Simulation summary

r²SCAN gives AgIn with 5/10 substitution of Ag atoms by Cu and 2/10 substitution of In atoms by Pb (remark: it fails the test of stability) a volume change on formation from the elements of -2.43 %, a ΔH$_f$ of 0.0421 eV/atom and a signed distance to the convex hull of competing phases (negative if stable) of 0.082 eV/atom. r²SCAN+rVV10 predicts that Ag$_2$TeCl$_6$ (#148) has a Cv (T = 50 K) of 103.5 J/(mol K), a Cv (T = 100 K) of 165.6 J/(mol K), a Cv (T = 200 K) of 205.2 J/(mol K), a Cv (T = 298 K) of 215.1 J/(mol K), a Cv (T = 600 K) of 222.3 J/(mol K) and a Cv (T = 1000 K) of 223.2 J/(mol K). r²SCAN predicts that Ti$_3$Ta$_3$Sb$_2$ (#155) has an energy above the ground-state hull of 83 meV/atom, an E$_{coh}$ of 5.66 eV per atom, a D(E$_F$) of 1.12 per eV per atom, a band-structure Sommerfeld coefficient γ$_{band}$ of 21.12 mJ/(mol K²), a theoretical density of 10.78 g cm⁻³ and a ΔE$_f$ with SOC of -0.287 eV per atom. PBEsol+DMFT gives PtNi$_7$ (#65) (+1.6% biaxial strain in the (001) plane) a Sommerfeld coefficient of 128.48 mJ/(mol K²). GGA-PBEsol gives Ga$_4$Bi$_3$Sb (#215) a mean linear expansion coefficient α at 300 K of 6.144 ppm/K, a Grüneisen parameter at 300 K of 0.627, a C$_p$ at 300 K of 193.68 J/(mol K) and an entropy at 298.15 K of 353.60 J/(mol K). PBEsol+DMFT predicts that niobium(III) oxide (Nb2O3) (#15) has a Sommerfeld coefficient of 3.025 mJ/(mol K²). r²SCAN predicts that Pd$_6$Sn$_2$Te (#189) has an energy above the ground-state hull of 66 meV/atom, an E$_{coh}$ of 4.13 eV per atom, a D(E$_F$) of 0.33 per eV per atom, a band-structure Sommerfeld coefficient γ$_{band}$ of 7.02 mJ/(mol K²), a theoretical density of 10.69 g cm⁻³ and a ΔE$_f$ with SOC of -0.411 eV per atom. r²SCAN predicts that half-Heusler YAuSn has a Cv (T = 50 K) of 32.1 J/(mol K), a Cv (T = 100 K) of 57.6 J/(mol K), a Cv (T = 200 K) of 69.6 J/(mol K), a Cv (T = 298 K) of 72.6 J/(mol K), a Cv (T = 600 K) of 74.1 J/(mol K) and a Cv (T = 1000 K) of 74.7 J/(mol K). r²SCAN gives Zr$_2$Fe$_7$ (#12) an energy above the ground-state hull of 29 meV/atom, an E$_{coh}$ of 5.01 eV per atom, a D(E$_F$) of 0.57 per eV per atom, a band-structure Sommerfeld coefficient γ$_{band}$ of 12.15 mJ/(mol K²) and a theoretical density of 7.55 g cm⁻³. r²SCAN predicts that Rh$_7$Ir$_2$ (#162) has an energy above the ground-state hull of 3 meV/atom, an E$_{coh}$ of 5.83 eV per atom, a D(E$_F$) of 1.09 per eV per atom, a band-structure Sommerfeld coefficient γ$_{band}$ of 23.13 mJ/(mol K²), a theoretical density of 14.75 g cm⁻³ and a ΔE$_f$ with SOC of -0.024 eV per atom. r²SCAN gives Hf$_2$RuPd (#123) an energy above the ground-state hull of 61 meV/atom, an E$_{coh}$ of 6.49 eV per atom, a D(E$_F$) of 0.66 per eV per atom, a band-structure Sommerfeld coefficient γ$_{band}$ of 6.20 mJ/(mol K²), a theoretical density of 13.41 g cm⁻³ and a ΔE$_f$ with SOC of -0.719 eV per atom. r²SCAN gives LaPd$_9$Cu$_3$ (#12) an energy above the ground-state hull of 9 meV/atom, an E$_{coh}$ of 4.36 eV per atom, a D(E$_F$) of 0.70 per eV per atom, a band-structure Sommerfeld coefficient γ$_{band}$ of 21.4 mJ/(mol K²) and a theoretical density of 10.55 g cm⁻³. r²SCAN gives Zr$_6$Pt$_2$P (#189) an energy above the ground-state hull of 74 meV/atom, an E$_{coh}$ of 6.32 eV per atom, a D(E$_F$) of 0.82 per eV per atom, a band-structure Sommerfeld coefficient γ$_{band}$ of 17.46 mJ/(mol K²), a theoretical density of 9.01 g cm⁻³ and a ΔE$_f$ with SOC of -0.893 eV per atom. r²SCAN+rVV10 gives HfSiTaO$_x$ glass (Hf:Si:Ta = 55:36:9) (remark: a learned potential made the glass) a vibrational entropy at 300 K of 2.21 k_B per atom and a zero-point energy per atom of 80.9 meV/atom. r²SCAN+rVV10, quasi-harmonic to first order, at constant pressure, with the electrons' part, if any predicts that zinc silicate-III (Zn2SiO4) (#62) has a r2SCAN isobaric heat capacity at 300 K of 122.5 J/(mol K). Experiment gives Zn2SiO4 (R-3) a heat capacity of 29.48 cal/(mol K) (single crystal, 298.15 K). PBEsol+DMFT predicts that corundum-type vanadium sesquioxide (V2O3) has a Sommerfeld coefficient of 77.70 mJ/(mol K²).